monoclinic In₆NSb₂PAs₂ (No. 8), (001) plane strained biaxially by +1.2% / r2SCAN meta-GGA / volume: 27.7 Å³/atom